First-principles data

Task: estimate the r2SCAN+U result for Na$_{2}$TlMoF$_{6}$ (No. 14).
Answer: electron mass (at 7° from a) 0.70 m_e, electron mass (at 7° from the normal to the ab plane) 1.0 m_e and electron mass (along b) 1.1 m_e

Q: What does DFT (r2SCAN) give for Cs$_{3}$RbCd$_{2}$Sn$_{2}$ (No. 6)?
A: The electron mass (along b) is 0.53 m_e, the electron mass (at 9° from [10−1]) is 0.56 m_e and the electron mass (at 6° from [101]) is 1.0 m_e.

Task: estimate the r2SCAN+rVV10 result for Cs$_{2}$CeGdS$_{4}$ (No. 164).
Answer: electron mass (in the ab plane) 0.65 m_e and electron mass (along c) 0.63 m_e

Task: estimate the DFT (r2SCAN) result for LaCuF$_{5}$ (No. 15).
Answer: electron mass (along c) 18 m_e, electron mass (normal to the bc plane) 22 m_e and electron mass (along b) 32 m_e

Task: estimate the r2SCAN+rVV10 result for K$_{2}$LiAgTe$_{2}$ (No. 72).
Answer: electron mass (along b) 0.23 m_e, electron mass (along c) 0.24 m_e and electron mass (along a) 0.25 m_e

Q: What does r2SCAN+rVV10 give for UHICl (No. 160)?
A: The electron mass (in the ab plane) is 1.8 m_e and the electron mass (along c) is 43 m_e.

Task: estimate the r2SCAN+rVV10 result for C$_{10}$H$_{10}$O$_{6}$ (No. 2).
Answer: electron mass (along b) 1.2 m_e, electron mass (at 17° from a) 2.3 m_e and electron mass (at 6° from the normal to the ab plane) 7.2 m_e

Q: What does DFT (r2SCAN) give for LiSbS$_{2}$ (No. 148)?
A: The electron mass (in the ab plane) is 0.79 m_e and the electron mass (along c) is 1.4 m_e.